DFT results

1. CuCrSbO6 in P42nm, evaluated at temperature T = 300 K: r2SCAN+U 50% thermal conductivity accumulation frequency at 100 nm grain size 117 1/cm, 90% thermal conductivity accumulation frequency at 100 nm grain size 265 1/cm
2. BiCuPtS3 in P212121, Cu on Pt's site: DD-RSH-CAM charge-state transition level (0/1−) referenced to the VBM 1.28 eV, charge-state transition level (0/1−) under the CBM 0.06 eV
3. ordered Mg0.5Cd0.5Te in Pmc21, H_i: HSE06 charge-state transition level (1+/1−) referenced to the VBM 1.34 eV, charge-state transition level (1+/1−) under the CBM 1.08 eV
4. Mg3Al2Si3O12 in Ia-3d, P on Si's site: r2SCAN with HSE06 band edges ZPL energy for hole capture by the 0 charge state 5.78 eV, Franck-Condon shift dFC for capture of a hole by a center of charge 0 3.32 eV, average vibrational quantum for hole capture by a center of charge 0 67 meV, lower limit of the Huang-Rhys parameter for hole capture at q = 0 49.2, classical energy barrier for hole capture by multiphonon emission at charge 0 0.46 eV, luminescence peak if a centre of charge 0 captures a hole radiatively 2.46 eV
5. LiNbO3-type ZnSnO3: r2SCAN lattice contribution to the thermal conductivity at room temperature, maximized over direction (Boltzmann equation, r2SCAN functional) 8.80 W m-1 K-1
6. indium gallium telluride In2GaTe3 in P-3m1, +2% (0001) biaxial strain: r2SCAN ρλ product along [001] 18.44 10⁻¹⁶ Ω m², direction-averaged in-plane stress σip (positive for tension) 1.111 GPa
7. δ-Gd2Si2O7 in Pnma: r2SCAN shear modulus 61 GPa, Young's modulus (Y) 156 GPa
8. bismuth scandium oxide BiScO3 in P21/c: r2SCAN phonon free energy at 50 K 57 meV per atom, phonon free energy at 100 K 54 meV per atom, phonon free energy at 200 K 43 meV per atom, phonon free energy at 298 K 23 meV per atom, phonon free energy at 600 K -76 meV per atom, phonon free energy at 1000 K -263 meV per atom